Calculated properties

cesium thallium indium bromide (CsTlIn₂Br₄) [P2/m] by DFT-r2SCAN -> mean distance between the bromine site and the 6 closest atoms 3.413 Å